Computed values

CaZn2 [Imma] by optB88-vdW -> elastic modulus C33 69.5 GPa, elastic modulus C44 21.5 GPa, elastic modulus C66 15.8 GPa